Calculated properties

When the lanthanum zinc germanide La6ZnGe (I4/mmm, tetragonal) is calculated with r2SCAN meta-GGA, the unit cell volume is 488.3 Å³ and the number of formula units Z is 2.
When 3R-TaS2 (R3m) is calculated with rev-vdW-DF2, the unit cell volume (hexagonal axes) is 173.9 Å³ and the number of formula units Z is 3.
We ran r2SCAN meta-GGA on GeS2 (germanium disulphide) (P21/c, monoclinic) and found that its unit cell volume is 883.1 Å³, its number of formula units Z is 12 and its volume per atom is 24.53 Å³.
When F8IY (P-1, triclinic) is calculated with r²SCAN+rVV10, the unit cell volume is 569.6 Å³ and the number of atoms in the cell is 40.